First-principles data

gamma-copper monobromide in F-43m, cubic
functional: RPBE
cell volume V (8 atoms): 199.3 Å³
volume per atom: 24.91 Å³

MgNiMnF6 in Cm
functional: DFT (PBE)
volume of the unit cell: 437.0 Å³
number of atoms in the cell: 36

CuSc2Al3O8 in P1
functional: DFT (PBE)
cell volume V (14 atoms): 152.8 Å³

Sc6TaNbO2 in Fm-3m
functional: DFT (PBEsol)
volume of the conventional unit cell: 668.7 Å³
number of formula units Z: 4